First-principles data

r2SCAN+rVV10 with HSE06 band edges gives a silicon-on-zinc antisite (Si_Zn) in chalcopyrite ZnSiSb2 (growth conditions giving the lowest defect formation energy) (remark: further charges may be stable) an E_form at the VBM (q = +2) of 0.97 eV, an E_form at the VBM (q = +1) of 1.70 eV, an E_form at the VBM (q = 0) of 2.23 eV and an E_form at the VBM (q = -1) of 3.51 eV. DFT-r2SCAN gives Ti2SrO5 in C2, #5 (absolute temperature 300 K) a lattice thermal conductivity along the a axis of 1.5 W m-1 K-1, a κ_lat (b axis) of 2.5 W m-1 K-1 and a lattice thermal conductivity along [001] of 1.7 W m-1 K-1. DFT-r2SCAN gives NiLaB4 in I4/mmm, #139 a mean Bader effective charge Q_B of La of 1.66 e, a mean Bader effective charge Q_B of Ni of -0.06 e and a mean Bader effective charge Q_B of B of -0.40 e. r2SCAN with HSE06 band edges gives Ti on V's site in TlVO(SO4)2 in P212121 (in the growth that favours it most) (remark: further charges may be stable) a formation energy with the Fermi level at midgap of 1.20 eV.